Simulation summary

Within optB88-vdW, DyAs [Fm-3m] is found to have a cell volume (Z = 4) of 195.1 Å³.

PdAg2Ga [Fmmm] was studied in PET-OMat-S (machine-learned potential), where its cell volume equals 531.1 Å³, its number of atoms in the cell equals 32 and its volume per atom equals 16.60 Å³.

La2CuTiO6 [P-1] was studied in DFT (r2SCAN), where its unit cell volume equals 247.2 Å³ and its number of atoms in the cell equals 20.

Within MACE-MPA-0+D3(BJ) (machine-learned potential), ZrHfSr2O6 [Fm-3m] is found to have a cell volume V of 570.3 Å³, a number of atoms in the cell of 40 and a volume per atom of 14.26 Å³.

ZnNi9As2 [P4/mmm] was studied in hybrid DFT (HSE06), where its cell volume equals 132.7 Å³ and its number of formula units Z equals 1.

Within DFT (LDA), ZnHgSTe [P3m1] is found to have a volume of the unit cell of 103.2 Å³, a number of formula units Z of 1 and a volume per atom of 25.80 Å³.

CsKHfF6 [P312] was studied in DFT-PBEsol, where its conventional cell volume (9 atoms) equals 206.0 Å³.

Within MACE-MPA-0 (machine-learned potential), Pb3C2Ge [Cm] is found to have a volume of the conventional unit cell of 544.1 Å³, a number of atoms in the cell of 24 and a volume per atom of 22.67 Å³.

Within optB86b-vdW, ThSiI [P-3m1] is found to have a volume of the conventional unit cell (6 atoms) of 176.0 Å³ and a volume per atom of 29.34 Å³.

Within hybrid DFT (HSE06), Ca3Al2O6 [I4/mmm] is found to have a volume of the conventional unit cell (22 atoms) of 252.4 Å³.

Within r2SCAN+rVV10, WSr3N4 [Pmn21] is found to have a volume of the conventional unit cell of 306.6 Å³ and a number of formula units Z of 2.

ZnFeCaAs2 [P21/c] was studied in DFT (r2SCAN), where its volume of the conventional unit cell (20 atoms) equals 405.4 Å³ and its volume per atom equals 20.27 Å³.